| formula | symmetry | theory | remark | result |
|---|---|---|---|---|
| BaMg5Sb4 | I-4m2, No. 119 | HSEsol | - | unit-cell volume 589.4 Å³; number of atoms in the cell 20; volume per atom 29.47 Å³ |
| Ta5Mn4Rh | P4/mmm, No. 123 | DFT-r2SCAN | - | unit-cell volume (10 atoms) 144.7 Å³ |
| Pb3TiO5 | Pmm2, No. 25 | r²SCAN+rVV10 | - | unit-cell volume 143.4 Å³; number of formula units Z 1; volume per atom 15.93 Å³ |
| Pt4NiCu5 | C2/m, No. 12 | BEEF-vdW | - | unit-cell volume 274.9 Å³; number of formula units Z 2 |
| ZrTi2SnS8 | Pm, No. 6 | PBE+D3(BJ) | - | unit-cell volume 243.4 Å³; number of formula units Z 1 |
| AgZn2AlS2O2 | Fmm2, No. 42 | DFT-r2SCAN | - | unit-cell volume 507.0 Å³; number of formula units Z 4 |
| CoNi2Al3 | P-3m1, No. 164 | EAM (force field) | - | unit-cell volume 68.73 Å³; number of atoms in the cell 6; volume per atom 11.45 Å³ |
| A15 Mo3Ge | Pm-3n, No. 223 | DFT-r2SCAN | - | unit-cell volume (Z = 2) 120.2 Å³; volume per atom 15.02 Å³ |
| Tl4PbTe3 | I4/mcm, No. 140 | r²SCAN+rVV10 | - | unit-cell volume (32 atoms) 1034 Å³; volume per atom 32.30 Å³ |
| Li2Sr2Nb3O10 | I4/mmm, No. 139 | DFT-r2SCAN | - | unit-cell volume (Z = 2) 414.8 Å³; volume per atom 12.20 Å³ |
| YSc | P-6m2, No. 187 | DFT-PBE | - | unit-cell volume 57.49 Å³; number of formula units Z 1 |
| BaCa2FeTe4I | I4/mcm, No. 140 | DFT-PBE | - | unit-cell volume (Z = 4) 1170 Å³; volume per atom 32.49 Å³ |
| rock-salt ZrC | Fm-3m | DFT-r2SCAN | - | unit-cell volume 104.7 Å³; number of atoms in the cell 8 |
| LaFeCoAsN | Cmc21 | DFT-PBEsol | - | unit-cell volume (20 atoms) 279.6 Å³; volume per atom 13.98 Å³ |
| Mn3Ga | Fm-3m | DFT-PBEsol | not the ground state | unit-cell volume 180.2 Å³; number of formula units Z 4 |
| C8H8CuN2O6 | P2_1/c, No. 14 | r²SCAN+rVV10 | - | unit-cell volume (50 atoms) 488.0 Å³ |
| Mg2ZnI6 | C2/m, No. 12 | DFT (LDA) | - | unit-cell volume (18 atoms) 568.1 Å³ |
| CsNaPdH2 | R3m, No. 160 | N12 | - | unit-cell volume (hexagonal axes, 15 atoms) 391.2 Å³ |
| Mg2HgCd3S3Te3 | P31m, No. 157 | DFT-r2SCAN | - | unit-cell volume 353.4 Å³; number of formula units Z 1 |
| Cd3HgZn3S7 | R3m, No. 160 | DFT-HSE06 | - | unit-cell volume (hexagonal axes) 971.6 Å³; number of formula units Z 3; volume per atom 23.13 Å³ |
| Mg2SbS2 | P6_3/mmc, No. 194 | r²SCAN+D4 | - | unit-cell volume 244.4 Å³; number of formula units Z 2 |
| Ca2Ni6In | I41/amd | DFT-r2SCAN | - | unit-cell volume (36 atoms) 520.2 Å³ |
| TlLaSe2 | R-3m, No. 166 | DFT-r2SCAN | - | unit-cell volume (hexagonal axes) 388.4 Å³; number of atoms in the cell 12; volume per atom 32.37 Å³ |
| Ni2WO5 | P-1 | r²SCAN+rVV10 | - | unit-cell volume (16 atoms) 167.8 Å³ |